Simulation summary

Compound	Symmetry	Functional	Result
SnSi3C4	Amm2	revPBE	unit cell volume (16 atoms) 192.4 Å³
InGa2B2As5	R3m	MACE-MPA-0 (machine-learned potential)	cell volume V (hexagonal axes) 630.6 Å³; number of formula units Z 3
CaTh4(AsO4)6	I-4m2	r2SCAN	unit cell volume (70 atoms) 1011 Å³
SmIr2Si2	I4/mmm	r2SCAN	volume of the conventional unit cell (10 atoms) 167.6 Å³
Hf3NbO8	P2/m	PBE	cell volume 152.1 Å³; number of formula units Z 1
Ga2TeS	Fmmm	PBEsol	unit-cell volume 759.1 Å³; number of atoms in the cell 32; volume per atom 23.72 Å³
InAl3PAs3	P3m1	PBEsol	volume of the unit cell (8 atoms) 187.4 Å³
ScZr3Cd4	Im-3m	PBE	unit cell volume (Z = 2) 350.6 Å³
Pb3Zn2S2Te3	Imm2	PET-OMat-S (machine-learned potential)	unit cell volume (20 atoms) 699.1 Å³
ZnSnP4O12	C2/c	r2SCAN	unit cell volume 943.9 Å³; number of formula units Z 4; volume per atom 13.11 Å³
Sc2CI	P63/mmc	r2SCAN	conventional cell volume (Z = 2) 151.0 Å³
ZnSc(PO4)F2	Pna21	HSE06	unit cell volume 420.1 Å³; number of formula units Z 4; volume per atom 11.67 Å³